First-principles data

Ag17In9 (Cm) (temperature: 600) was studied in PET-MAD, by heating in classical dynamics, where its first structural phase transition temperature (change in average-structure symmetry, MD with a universal MLIP) equals 244 K.